Calculated properties

| Compound | Symmetry | Case | Theory | Heat of solution of P on C's site [eV] | Heat of solution of P on C's site at saturation [eV] | Change of volume by one atom of P on C's site [Å³] |
|---|---|---|---|---|---|---|
| rhombohedral Al2 C3 Hf5 | R-3m | dilute P impurity | r2SCAN | -1.36 | 1.37 | 9.7 |